Calculated properties

YCoTeO6 [P-31c] (at 300 K) was studied in r2SCAN+U, where its 50% quantile of the κ_L-weighted phonon frequency distribution equals 81 cm-1 and its 90% quantile of the κ_L-weighted phonon frequency distribution equals 204 cm-1.